GGA-PBEsol predicts that WMo3 (P4/mmm) has a cell volume V of 61.78 Å³ and a number of formula units Z of 1.

TM predicts that VWP2 (Imm2) has a cell volume V (8 atoms) of 109.2 Å³.

r²SCAN predicts that Ni2PtMn (No. 47) (remark: doubtful) has a cell volume V (Z = 1) of 50.64 Å³.

MACE-MPA-0 (machine-learned potential) gives CuCd2Al (No. 6) a cell volume V of 148.9 Å³, a number of atoms in the cell of 8 and a volume per atom of 18.61 Å³.

r²SCAN gives BiAuO2 (C2/c) a cell volume V of 308.3 Å³ and a number of atoms in the cell of 16.

DFT-LDA predicts that Mg4ZnS4Te (No. 82) has a cell volume V of 466.6 Å³, a number of atoms in the cell of 20 and a volume per atom of 23.33 Å³.

GGA-PBE predicts that CuAu-ordered Ga2SbAs (P-4m2) has a cell volume V of 107.7 Å³ and a number of formula units Z of 1.

PET-MAD-S 1.6 (machine-learned potential) predicts that Cu2Al3 (No. 139) has a cell volume V of 137.3 Å³ and a number of formula units Z of 2.

GGA-PBEsol gives Pt3Au2 (No. 12) a cell volume V (Z = 2) of 157.4 Å³.

CHGNet 0.3.0 (machine-learned potential) gives NbWCN (No. 8) a cell volume V of 87.44 Å³ and a number of atoms in the cell of 8.

GAM gives Cu6InSn (No. 187) a cell volume V (Z = 1) of 119.3 Å³.

SevenNet-0 (machine-learned potential) gives rhombohedral LaAlO3 a cell volume V (hexagonal axes) of 334.4 Å³ and a number of atoms in the cell of 30.

GGA-PBE predicts that WVN (R3m) has a cell volume V (hexagonal axes, 9 atoms) of 103.1 Å³.

rev-vdW-DF2 gives ZnGe2SnO5 (P3m1) a cell volume V (9 atoms) of 134.5 Å³.

CHGNet 0.3.0 (machine-learned potential) predicts that CoNiGe2 (No. 31) has a cell volume V of 107.5 Å³, a number of atoms in the cell of 8 and a volume per atom of 13.44 Å³.

r²SCAN gives Ca6SnO8 (Fm-3m) a cell volume V of 863.4 Å³ and a number of atoms in the cell of 60.

r²SCAN gives PdCu4In (No. 216) a cell volume V (Z = 4) of 325.1 Å³ and a volume per atom of 13.55 Å³.

r²SCAN+rVV10 predicts that GaAlSeS (No. 156) has a cell volume V of 92.74 Å³ and a number of formula units Z of 1.

CAM-B3LYP predicts that alpha-Ga2O3 has a cell volume V (hexagonal axes, Z = 6) of 288.4 Å³ and a volume per atom of 9.612 Å³.

r²SCAN+rVV10 gives AlSiCN (No. 31) a cell volume V of 82.88 Å³ and a number of atoms in the cell of 8.

r²SCAN gives SrO3 (Aea2) a cell volume V (Z = 4) of 229.0 Å³ and a volume per atom of 14.31 Å³.

SG4 gives Ge3Si2C (No. 156) a cell volume V (6 atoms) of 107.4 Å³ and a volume per atom of 17.90 Å³.

OFR2 gives Sc2PdAl6 (P-3m1) a cell volume V of 156.6 Å³ and a number of atoms in the cell of 9.

r²SCAN predicts that Sr3Cu2(CN2)N2 (No. 5) has a cell volume V (Z = 2) of 323.2 Å³.